Computed values

Calculations on La6SnP4 (Cmcm) with r2SCAN+rVV10 yield a tin 5p band centre (filled states only, Fermi level at zero) of -1.28 eV, a P 3p PDOS per atom integrated over occupied states of 3.8 and a phosphorus 3p band centre (filled states only, Fermi level at zero) of -2.37 eV.